DFT results

Task: estimate the DFT-r2SCAN result for Er3Si5 on top of InP(110).
Answer: interface energy 0.07 J/m²

Q: What does DFT-r2SCAN give for YIn on top of GaAs(110)?
A: The interface energy is -0.73 J/m².

Q: What does DFT-r2SCAN give for TiSi on top of Si(111), with Be segregation?
A: The interface energy is 1.30 J/m².

Q: What does DFT-r2SCAN give for VSi2 on top of 6H-SiC(000-1)?
A: The interface energy is 2.49 J/m².

Q: What does DFT-r2SCAN give for La3In on Cd2SeTe(001)?
A: The interface energy is -2.62 J/m².

Task: estimate the DFT-r2SCAN result for Pd5B2 on top of AlP(001).
Answer: interface energy 0.58 J/m²

Q: What does DFT-r2SCAN give for Rh on AlP(001)?
A: The interface energy is -0.866 J/m².

Q: What does DFT-r2SCAN give for Mo on top of c-BN(001)?
A: The interface energy is 4.62 J/m².

Q: What does DFT-r2SCAN give for YSb on GaN(0001)?
A: The interface energy is 0.78 J/m².

Q: What does DFT-r2SCAN give for VNi2Ga on top of diamond(001)?
A: The interface energy is 4.30 J/m².

Q: What does DFT-r2SCAN give for HfW2 on top of AlGaSb2(110)?
A: The interface energy is 0.79 J/m².

Q: What does DFT-r2SCAN give for Pt2Sn3 on top of ZnS(001)?
A: The interface energy is 0.98 J/m².